DFT results

When tetragonal ordered CdS₀.₄Te₀.₆ (space group I4̄m2) is calculated with GGA-PBEsol, the C13 is 41.76 GPa, the C33 is 55.05 GPa, the C44 is 20.34 GPa, the isotropic Poisson ratio (VRH) is 0.359, the polycrystalline longitudinal sound velocity is 3.488 km s⁻¹ and the isotropic aggregate V_S is 1.634 km s⁻¹.
When rhombohedral Cd₄Zn₃S₇ (space group R3m) is calculated with GGA-PBEsol, the C13 is 46.43 GPa, the C33 is 120.8 GPa, the C44 is 18.83 GPa, the isotropic Poisson ratio (VRH) is 0.349, the polycrystalline longitudinal sound velocity is 4.555 km s⁻¹ and the isotropic aggregate V_S is 2.191 km s⁻¹.
When tetragonal FeRh₄ZnCd₂ (space group P4/mmm) is calculated with rVV10 (remark: not the ground state), the C13 is 138.3 GPa, the C33 is 184.1 GPa, the C44 is 70.95 GPa, the maximum atom-resolved spin moment is 3.260 μ_B, the magneto-crystalline anisotropy energy per atom (positive values indicate an easy axis) is -0.036 meV atom⁻¹ and the MAE per unit volume (positive for easy-axis anisotropy) is -0.369 MJ/m³.
When MgY2Cu (space group P4/mmm) is calculated with GGA-PBEsol, the C13 is 44.20 GPa, the C33 is 51.50 GPa, the C44 is 38.19 GPa, the ħω_p (directional average) is 3.660 eV, the intraband plasma energy for polarisation parallel to the basal plane is 3.661 eV and the Drude plasma frequency for light polarized along c is 3.660 eV.